Task: estimate the MACE-MPA-0 (machine-learned potential) result for trigonal CrLi2O2 (space group P-3m1).
Answer: volume of the unit cell (5 atoms) 47.80 Å³

Task: estimate the DFT (PBEsol) result for PdNi2P (space group Cmcm).
Answer: volume of the unit cell 186.4 Å³, number of atoms in the cell 16 and volume per atom 11.65 Å³

Q: What does r2SCAN meta-GGA give for Co2MnAl4 (space group I4mm) (remark: not the ground state; doubtful)?
A: The volume of the unit cell is 176.5 Å³, the number of formula units Z is 2 and the volume per atom is 12.61 Å³.

Q: What does r2SCAN meta-GGA give for monoclinic MgGeIn2Ga2O8 (space group Cm)?
A: The volume of the unit cell (Z = 2) is 332.2 Å³.

Q: What does r2SCAN meta-GGA give for orthorhombic Tm2RaO4 (space group Cmcm)?
A: The volume of the unit cell is 437.9 Å³ and the number of formula units Z is 4.

Task: estimate the DFT (PBEsol) result for monoclinic Co4Rh2Ir (space group C2/m).
Answer: volume of the unit cell 167.8 Å³ and number of formula units Z 2

Q: What does rev-vdW-DF2 give for cubic WCl6 (space group Im-3m)?
A: The volume of the unit cell (Z = 2) is 483.4 Å³ and the volume per atom is 34.53 Å³.

Q: What does MACE-MPA-0 (machine-learned potential) give for rhombohedral SnMgSSe (space group R3m)?
A: The volume of the unit cell (hexagonal axes) is 278.6 Å³, the number of formula units Z is 3 and the volume per atom is 23.22 Å³.

Task: estimate the r²SCAN+rVV10 result for TbTe3 (space group Cmcm).
Answer: volume of the unit cell (Z = 4) 482.4 Å³

Task: estimate the r²SCAN+rVV10 result for rhombohedral TaRb3PoSe3 (space group R3m).
Answer: volume of the unit cell (hexagonal axes) 895.2 Å³ and number of formula units Z 3

Q: What does PET-OMAD-S (machine-learned potential) give for PdRh (space group P4/mmm)?
A: The volume of the unit cell (2 atoms) is 27.97 Å³ and the volume per atom is 13.99 Å³.

Q: What does r²SCAN+rVV10 give for rhombohedral Ag2K2BH4 (space group R3m)?
A: The volume of the unit cell (hexagonal axes) is 471.7 Å³, the number of atoms in the cell is 27 and the volume per atom is 17.47 Å³.

Q: What does MS-PBEl give for orthorhombic Ga (space group Cmcm)?
A: The volume of the unit cell is 73.55 Å³ and the number of atoms in the cell is 4.

Task: estimate the DFT (PBE) result for monoclinic Ga2AlP3 (space group Cc).
Answer: volume of the unit cell 503.0 Å³, number of formula units Z 4 and volume per atom 20.96 Å³

Q: What does PET-OMAD-S (machine-learned potential) give for rhombohedral MoNbN2 (space group R-3m) (remark: doubtful: it relaxed to a cell whose proportions differ from the given one's by over 8%)?
A: The volume of the unit cell (hexagonal axes, 12 atoms) is 121.9 Å³.

Task: estimate the PET-OMAD-S (machine-learned potential) result for orthorhombic Hg2MgSe3 (space group Cmc21).
Answer: volume of the unit cell (Z = 4) 668.2 Å³